DFT results

crystal	space group	case	theory	remark	result
Ni₂RuRh	Cm, No. 8	-	r²SCAN	-	Bader partial charge averaged over Ni sites 0.08 e; Bader partial charge averaged over Ru sites 0.03 e; Bader partial charge averaged over Rh sites -0.19 e
Ni7PdSi8	P-1	at 600 K	r²SCAN	-	force from third-order IFCs as % of that from second-order IFCs at classical thermal displacements 25; 100 × τ_4ph⁻¹/τ_total⁻¹ for heat-carrying modes 5
Ag2Zn3	C2/m	-	r2SCAN+rVV10	-	density 9.14 g cm⁻³; formation energy with respect to competing phases 26 meV per atom; E_coh per atom 2.31 eV per atom; electronic DOS g(E_F) 0.21 per eV per atom
La₂Zn₂Sn₃	Cmcm, No. 63	-	r²SCAN	-	Fermi-level density of states 0.22 per eV per atom
Ti₃Au₂	I4/mmm, No. 139	-	HSE06	-	ΔH_f -0.29 eV per atom
ZrSn₂S₄Se₂	C2/m, No. 12	+3% (001) biaxial strain	rev-vdW-DF2	-	calculated E_gap 0.00 eV
Cu₃ZnCo₄O₁₂	Im3̄, No. 204	-	r2SCAN+U	-	ΔH_f -0.94 eV per atom
Rb₃TlAu₆Se₅	P31m, No. 157	-	r2SCAN+rVV10	-	calculated lowest direct bandgap 2.46 eV
(HPOCl₃)(AsF₆)	Pnma, No. 62	-	r2SCAN+rVV10	-	EFG V_zz (H) 2.43 ×10²¹ V/m²; H quadrupolar asymmetry parameter η_Q 0.14; abs(C_Q) for H 0.168 MHz; highest H NQR frequency 0.131 MHz; EFG V_zz (As) 3.14 ×10²¹ V/m²; As quadrupolar asymmetry parameter η_Q 0.15
TaW₂MoSi₈	C2/m, No. 12	neutral carbon interstitial, 36-atom supercell, referenced to the pure elements	HSE06	doubtful: it includes the strain energy of another functional's geometry	formation energy 3.98 eV
SbBrO₂F₆	P2/c, No. 13	-	r2SCAN+rVV10	-	energy above the convex hull 53 meV per atom; E_coh per atom 3.11 eV per atom; density 3.97 g cm⁻³; spin-orbit-corrected formation energy per atom -1.576 eV per atom
K₂La₂IrO₇	R3̄c, No. 167	-	r²SCAN	-	cell volume per atom 15.2 Å^3/atom